First-principles data

According to r2SCAN, the Ca-La-Cu-Al compound Ca₂LaCu₂Al₇ in R3̄m has a unit cell volume (hexagonal axes, 36 atoms) of 696.6 Å³ and a volume per atom of 19.35 Å³. At the PET-MAD-S 1.6 (machine-learned potential) level, the Hf-Pt-In compound HfPt₂In in P4/mmm (remark: doubtful: it relaxed to a cell whose proportions differ from the given one's by over 8%) shows a unit cell volume (Z = 1) of 72.70 Å³ and a volume per atom of 18.18 Å³. According to HSE06, the Zr-Ag-Au-In compound Zr₂AgAuIn₄ in Amm2 has a unit cell volume (16 atoms) of 333.6 Å³. At the LAK level, the lithium phosphide Li₇P₅ in I4̄2m shows a unit cell volume of 390.0 Å³ and a number of formula units Z of 2. At the r2SCAN level, AsIn₅Sb₄ in R3m shows a unit cell volume (hexagonal axes, 30 atoms) of 1016 Å³. According to MS1, the Ir-Rh-Ga compound IrRh₂Ga₃ in P4/mmm has a unit cell volume (6 atoms) of 80.98 Å³. According to PBEsol, the Yb-Ni-In compound YbNiIn₅ in P4/mmm has a unit cell volume of 151.2 Å³ and a number of atoms in the cell of 7. At the PBEsol level, Ba₂O₆TeZn in Fm3̄m shows a unit cell volume (40 atoms) of 539.8 Å³. According to r2SCANh, NdTiTaO6 in Pna21 has a unit cell volume (36 atoms) of 438.8 Å³ and a volume per atom of 12.19 Å³. According to r2SCAN, the gallium aluminum nitride Ga₄AlN₅ in R3m has a unit cell volume (hexagonal axes) of 335.5 Å³ and a number of formula units Z of 3. According to PBEsol, La2ScAlO6 in P4/mmm has a unit cell volume (10 atoms) of 118.5 Å³ and a volume per atom of 11.85 Å³. According to r2SCAN, the bismuth titanium fluoride Bi₃TiF₁₃ in Cmcm has a unit cell volume of 1070 Å³ and a number of atoms in the cell of 68. According to r2SCAN, the lanthanum silver aluminum sulfide La₂AgAlS₅ in Cmc2₁ has a unit cell volume (36 atoms) of 795.2 Å³. At the PBE level, trinickel tetrasulfide in Fd3̄m shows a unit cell volume of 847.3 Å³ and a number of atoms in the cell of 56. At the HSE06+D3 level, Mo₂S₃Te in Cm shows a unit cell volume of 233.9 Å³ and a number of formula units Z of 2. At the PBEsol level, the W-Pd-Au compound WPd₂Au in R3̄m shows a unit cell volume (hexagonal axes) of 184.6 Å³, a number of atoms in the cell of 12 and a volume per atom of 15.38 Å³. According to r2SCAN, the Ag-Au-Al compound Ag₃Au₇Al₂ in P1̄ has a unit cell volume (Z = 1) of 219.0 Å³ and a volume per atom of 18.25 Å³. At the PET-MAD-S 1.6 (machine-learned potential) level, the Ta-Zr-Cu compound TaZrCu in I4mm (remark: doubtful: it relaxed to a cell whose proportions differ from the given one's by over 8%) shows a unit cell volume (6 atoms) of 105.3 Å³. According to optB86b-vdW, Br₃ClCu₂ in P1 has a unit cell volume (6 atoms) of 144.7 Å³. At the SCAN+rVV10 level, the magnesium mercury telluride Mg₃HgTe₄ in P4̄3m shows a unit cell volume of 267.5 Å³ and a number of formula units Z of 1. According to EAM (force field), Ti2Ni2Au in P4/mbm has a unit cell volume of 153.1 Å³ and a number of atoms in the cell of 10. According to optB88-vdW, the Y-Sc-Cu compound YScCu in P4/nmm has a unit cell volume (Z = 2) of 135.4 Å³. According to r2SCAN, KSbO3 in R-3 has a unit cell volume (hexagonal axes, 30 atoms) of 461.8 Å³ and a volume per atom of 15.39 Å³. At the PET-OMat-S (machine-learned potential) level, ZrAs in F-43m shows a unit cell volume of 222.9 Å³ and a number of formula units Z of 4.